Calculated properties

crystal	space group	case	functional	remark	result
PtCs3H5	P4/mbm	p-type carriers	HSE06+SOC	-	largest ratio of power factor to scattering time at 600 K 9.9 ×10¹⁰ W/(m K² s); largest ratio of power factor to scattering time at 900 K 17 ×10¹⁰ W/(m K² s)
Cd4SSe3	P-43m	-	DFT-r2SCAN	-	minimum optical phonon frequency ω_min at the Γ point (imaginary modes negative) 43.45 1/cm; average lattice thermal conductivity at room temperature 8.405 W/m·K; direction-averaged lattice contribution to the thermal conductivity at room temperature with every element isotopically pure 8.677 W/m·K
BiY4LiS8	R3m	-	r2SCAN+rVV10	-	hull distance 69 meV atom⁻¹; cohesive energy per atom 5.22 eV atom⁻¹; mass per unit volume 3.79 g/cm³; ΔEf with SOC -1.897 eV atom⁻¹
TaW6Mo	P4/mmm	-	DFT-r2SCAN	-	modulus of rigidity 143 GPa; elastic modulus 370 GPa; Poisson ratio 0.29; mass per unit volume 17.8 g/cm³; bulk modulus (K) 299 GPa; universal anisotropy factor AU 0.06
CaCrF6	Fm-3m	on the lattice of CaTiF6	PBEsol+DMFT	-	maximum dynamically screened moment of a d shell in the paramagnetic state 1.958 Bohr magnetons; largest instantaneous d-shell moment m_inst 2.196 Bohr magnetons
BaPt2Sb2	C2/m	neutral Ba vacancy, 40-atom cell, from the pure elements	r2SCAN+SOC	doubtful: it includes the strain energy of another functional's geometry	defect formation enthalpy ΔHf 3.93 eV
TaI2Cl2	Immm	S-on-Cl substitution	DFT-HSE06	-	(+/0) level relative to the valence band maximum 0.41 eV; (+/0) level's depth below the conduction band minimum 1.59 eV; (0/-) level relative to the valence band maximum 1.17 eV; (0/-) level's depth below the conduction band minimum 0.83 eV
BiNaSe2	R-3m	-	r2SCANh	-	calculated band gap 1.89 eV